Simulation summary

compound; symmetry; theory; remark; result
Rb2InTiI6; P-1; r²SCAN+U+rVV10 shifted to the HSE06 gap; -; "theoretical E_onset − Eg 0.00 eV; photon energy at which the direct absorption coefficient reaches 10 μm⁻¹ 2.54 eV; α at 589 nm (direct transitions only) 8.6 per μm; theoretical maximum power conversion efficiency of a 0.5 μm thick solar cell from direct absorption 28.5 %"
RbNiPaS3; Cmcm; r²SCAN shifted to the HSE06 gap; -; "theoretical E_onset − Eg 0.06 eV; photon energy at which the direct absorption coefficient reaches 10 μm⁻¹ 1.87 eV; theoretical maximum power conversion efficiency of a 0.5 μm thick solar cell from direct absorption 29.8 %"
Ba8P5H; I-4; r²SCAN+rVV10 shifted to the HSE06 gap; -; "theoretical E_onset − Eg 0.04 eV; photon energy at which the direct absorption coefficient reaches 10 μm⁻¹ 2.17 eV; α at 589 nm (direct transitions only) 6.6 per μm; theoretical maximum power conversion efficiency of a 0.5 μm thick solar cell from direct absorption 23.2 %"
SrTiH5; Pnma; r²SCAN shifted to the HSE06 gap; -; "theoretical E_onset − Eg 0.03 eV; photon energy at which the direct absorption coefficient reaches 10 μm⁻¹ 1.94 eV; theoretical maximum power conversion efficiency of a 0.5 μm thick solar cell from direct absorption 25.0 %"
MnAs3O9; C2221; r²SCAN+U shifted to the HSE06 gap; -; "theoretical E_onset − Eg 0.21 eV; photon energy at which the direct absorption coefficient reaches 10 μm⁻¹ 3.74 eV; α at 589 nm (direct transitions only) 0.00 per μm; theoretical maximum power conversion efficiency of a 0.5 μm thick solar cell from direct absorption 14.7 %"
Ca2CeZrAs4; P2/m; r²SCAN shifted to the HSE06 gap; -; "theoretical E_onset − Eg 0.26 eV; photon energy at which the direct absorption coefficient reaches 10 μm⁻¹ 1.03 eV; α at 589 nm (direct transitions only) 49 per μm; theoretical maximum power conversion efficiency of a 0.5 μm thick solar cell from direct absorption 4.7 %"
AmS2Cl2; C2/m; r²SCAN+rVV10 shifted to the HSE06 gap; -; "theoretical E_onset − Eg 0.02 eV; photon energy at which the direct absorption coefficient reaches 10 μm⁻¹ 0.85 eV; α at 589 nm (direct transitions only) 16 per μm; theoretical maximum power conversion efficiency of a 0.5 μm thick solar cell from direct absorption 23.8 %"
Cs2HoYSe4; P2/m; r²SCAN+rVV10 shifted to the HSE06 gap; 4f levels left out; "theoretical E_onset − Eg 0.73 eV; photon energy at which the direct absorption coefficient reaches 10 μm⁻¹ 3.42 eV; α at 589 nm (direct transitions only) 0.00 per μm; theoretical maximum power conversion efficiency of a 0.5 μm thick solar cell from direct absorption 1.6 %"
KAu3Te2; P-3m1; r²SCAN shifted to the HSE06 gap + SOC; -; "theoretical E_onset − Eg 0.75 eV; photon energy at which the direct absorption coefficient reaches 10 μm⁻¹ 2.13 eV; α at 589 nm (direct transitions only) 9.6 per μm; theoretical maximum power conversion efficiency of a 0.5 μm thick solar cell from direct absorption 13.1 %"
GaRhTaO6; P42nm; r²SCAN shifted to the HSE06 gap; -; "theoretical E_onset − Eg 0.18 eV; photon energy at which the direct absorption coefficient reaches 10 μm⁻¹ 1.79 eV; α at 589 nm (direct transitions only) 15 per μm; theoretical maximum power conversion efficiency of a 0.5 μm thick solar cell from direct absorption 24.3 %"
BaPbMnS3; Cmcm; r²SCAN+rVV10 shifted to the HSE06 gap; -; "theoretical E_onset − Eg 0.09 eV; photon energy at which the direct absorption coefficient reaches 10 μm⁻¹ 3.26 eV; α at 589 nm (direct transitions only) 0.00 per μm; theoretical maximum power conversion efficiency of a 0.5 μm thick solar cell from direct absorption 12.6 %"
AlV3O6; C2; r²SCAN+U shifted to the HSE06 gap; -; "theoretical E_onset − Eg 0.51 eV; photon energy at which the direct absorption coefficient reaches 10 μm⁻¹ 1.94 eV; theoretical maximum power conversion efficiency of a 0.5 μm thick solar cell from direct absorption 18.7 %"
Cs2VPoSe2; C2/m; r²SCAN+rVV10 shifted to the HSE06 gap; -; "theoretical E_onset − Eg 0.28 eV; photon energy at which the direct absorption coefficient reaches 10 μm⁻¹ 2.43 eV; α at 589 nm (direct transitions only) 0.80 per μm; theoretical maximum power conversion efficiency of a 0.5 μm thick solar cell from direct absorption 15.3 %"
KHf2N3; Cmcm; r²SCAN shifted to the HSE06 gap; -; "theoretical E_onset − Eg 0.00 eV; photon energy at which the direct absorption coefficient reaches 10 μm⁻¹ 3.69 eV; α at 589 nm (direct transitions only) 7.6 per μm; theoretical maximum power conversion efficiency of a 0.5 μm thick solar cell from direct absorption 28.1 %"
Rb2SrRu2O7; I4/mmm; r²SCAN shifted to the HSE06 gap; -; "theoretical E_onset − Eg 0.02 eV; photon energy at which the direct absorption coefficient reaches 10 μm⁻¹ 2.67 eV; α at 589 nm (direct transitions only) 3.7 per μm; theoretical maximum power conversion efficiency of a 0.5 μm thick solar cell from direct absorption 22.9 %"
K3Cr11S18; C2/m; r²SCAN shifted to the HSE06 gap; -; "theoretical E_onset − Eg 0.35 eV; photon energy at which the direct absorption coefficient reaches 10 μm⁻¹ 2.59 eV; α at 589 nm (direct transitions only) 0.00 per μm; theoretical maximum power conversion efficiency of a 0.5 μm thick solar cell from direct absorption 11.8 %"